Compound	Symmetry	Functional	Remark	Result
HgSTe4Zn4	No. 44	Stillinger-Weber (force field)	-	cell volume V (20 atoms) 550.8 Å³; volume per atom 27.54 Å³
O4SiZr	No. 216	r2SCAN meta-GGA	-	cell volume V 560.7 Å³; number of formula units Z 4; volume per atom 23.36 Å³
HfO2	No. 164	DFT-LDA	-	cell volume V (3 atoms) 40.15 Å³
Au3Bi2K3	No. 187	r2SCAN meta-GGA	-	cell volume V 240.2 Å³; number of atoms in the cell 8
BIr2Zn2	No. 38	r2SCAN meta-GGA	-	cell volume V (Z = 2) 124.5 Å³
BaPtGa	P-6m2	r2SCAN meta-GGA	-	cell volume V (3 atoms) 80.17 Å³
LiRbS2Zn	No. 119	r2SCAN meta-GGA	-	cell volume V (Z = 2) 215.7 Å³; volume per atom 21.57 Å³
C15 NbCo2	Fd-3m	MACE-MPA-0 (machine-learned potential)	-	cell volume V (24 atoms) 306.3 Å³
Pt2S6Ta	No. 12	optB88-vdW	-	cell volume V 353.4 Å³; number of atoms in the cell 18; volume per atom 19.63 Å³
Zr2SnS6	P-31m	r2SCAN+rVV10	-	cell volume V 208.6 Å³; number of formula units Z 1
CsF6Sb	No. 63	DFT (PBE)	-	cell volume V (32 atoms) 1113 Å³
CsPa2RbS6	No. 225	r2SCAN+rVV10	-	cell volume V (40 atoms) 1159 Å³
BiPbPd5	No. 123	DFT (PBEsol)	-	cell volume V 126.5 Å³; number of atoms in the cell 7
Al2As3In	No. 156	DFT (PBEsol)	-	cell volume V 147.6 Å³; number of formula units Z 1; volume per atom 24.60 Å³
Ge2NiRu	No. 11	r2SCAN meta-GGA	-	cell volume V 109.6 Å³; number of atoms in the cell 8; volume per atom 13.70 Å³
AgCl6InTc	No. 146	rVV10	-	cell volume V (hexagonal axes) 643.1 Å³; number of atoms in the cell 27
Nb2TaW2	No. 139	MACE-MPA-0 (machine-learned potential)	-	cell volume V 173.2 Å³; number of formula units Z 2
Mo2Ta	No. 65	r2SCAN meta-GGA	-	cell volume V (12 atoms) 195.5 Å³
alpha-Zr	No. 194	revPBE	-	cell volume V (2 atoms) 47.60 Å³
Co8MoNb2W	No. 156	r2SCAN meta-GGA	doubtful: a missing or small moment may come from starting with too little spin, or none	cell volume V (12 atoms) 144.6 Å³; volume per atom 12.05 Å³
Be2Zr	No. 65	DFT (PBEsol)	-	cell volume V 79.98 Å³; number of atoms in the cell 6; volume per atom 13.33 Å³
K2O6Si2Zn	No. 20	r2SCAN meta-GGA	-	cell volume V (Z = 4) 627.0 Å³; volume per atom 14.25 Å³
C3CrTaTi	No. 44	PET-OMat-S (machine-learned potential)	-	cell volume V 122.0 Å³; number of atoms in the cell 12
P2SY3	No. 164	r2SCAN meta-GGA	-	cell volume V 134.3 Å³; number of formula units Z 1